Calculated properties

[r2SCAN] Si3N4 (P63/m), Sn migration by the interstitial mechanism, β-phase, charge +2: E_m along [0 0 1] = 0.08 eV
[CCSD(T) embedded in RPA+] Sc2O3, Na migration by the interstitial mechanism, bixbyite, charge +1 (remark: this method missed its lab check): barrier to long-range migration in 3D = 1.61 eV
[r2SCAN] ordered In0.5Ga0.5As (P-4m2), diffusion of interstitial Fe, ordered zinc-blende, q = +2, unpaired electrons: 4 (remark: The search reached its limit of time before it had tried every likely hop, so a lower path is likelier than usual): ΔE_m for migration in the (0 0 1) plane = 0.47 eV, 3D migration energy E_m (upper bound) = 0.69 eV
[r2SCAN] TaN (P-6m2), diffusion of Ta-site In via Ta vacancies, WC-type: ΔE_m for migration in the (0 0 1) plane = 4.06 eV, peak energy of the highest guest-atom jump = 1.73 eV, 3D migration energy E_m (upper bound) = 4.19 eV
[r2SCAN] BAs (F-43m), Mo migration by the interstitial mechanism, zinc-blende, charge +1, unpaired electrons: 1 (remark: If the spin changes on the way, to 3 unpaired electrons, the barrier in r2SCAN could be as low as 3.10 eV; If the spin changes on the way, to 3 unpaired electrons, the barrier in HSE06 could be as low as 3.05 eV): E_mig for 3D diffusion = 3.33 eV
[r2SCAN] Ga2O3 (C2/m), diffusion of interstitial K, β-phase, q = +1: E_m along [0 1 0] = 0.39 eV, upper limit on E_mig for (2 0 1) in-plane diffusion = 2.22 eV, 3D migration energy E_m (upper bound) = 2.32 eV
[RPA+ on HSE06's orbitals] GaAs, B migration by the interstitial mechanism, zinc-blende, charge +1: barrier to long-range migration in 3D = 0.66 eV
[RPA+ on r2SCAN's orbitals] SiC, diffusion of interstitial Ge, 4H, q = +2 (remark: this method missed its lab check): ΔE_m for migration in the (0 0 1) plane = 2.07 eV